crystal  space group  functional  result
CoCu15  #187  SevenNet-0 (machine-learned potential)  cell volume 188.8 Å³; number of formula units Z 1
α-titanium  -  PET-OMat-S (machine-learned potential)  cell volume 34.66 Å³; number of atoms in the cell 2
Rb2YF5  #62  DFT (r2SCAN)  cell volume (Z = 4) 568.3 Å³; volume per atom 17.76 Å³
Cs2RbFeF6  #225  hybrid DFT (HSE06)  cell volume (40 atoms) 805.3 Å³
HfZrGe2  Pmc21  DFT (r2SCAN)  cell volume 147.8 Å³; number of atoms in the cell 8
InGa2N3  P3m1  DFT-PBEsol  cell volume 77.62 Å³; number of atoms in the cell 6
KPd2As2  #123  DFT-PBE  cell volume (Z = 1) 105.2 Å³
K2PbSnGeSe4  #8  MACE-MPA-0 (machine-learned potential)  cell volume (Z = 2) 560.5 Å³
Cd4Hg2Se4TeS  #8  hybrid DFT (HSE06)  cell volume 708.5 Å³; number of atoms in the cell 24
Ga5Ge3  #5  DFT (r2SCAN)  cell volume 3376 Å³; number of formula units Z 20
Y2NiSiO6  #123  DFT-PBE  cell volume 103.5 Å³; number of formula units Z 1
NpNiSi2  #63  DFT (r2SCAN)  cell volume 264.6 Å³; number of atoms in the cell 16; volume per atom 16.54 Å³